First-principles data

Task: estimate the r²SCAN result for the (11-20) facet of YKS2 (R-3m) (t_film = 8.1 Å).
Answer: mean distance to the nearest neighbour 2.762 Å, distance between the film's outermost nuclei 6.418 Å and shortest distance between two atoms 2.588 Å

Q: What does the Bethe-Salpeter equation (on r²SCAN's bands) give for PtNiBa2O6 (P-3m1)?
A: The binding energy of the lowest singlet exciton by the Bethe-Salpeter equation is 1.080 eV, the height of the first bright exciton above the lowest singlet is 316 meV, the total oscillator strength of the first bright exciton is 0.20 per nm³, the best-polarised oscillator strength of the first bright exciton is 0.3 per nm³ and the height of the lowest singlet exciton above the lowest triplet is 368.1 meV.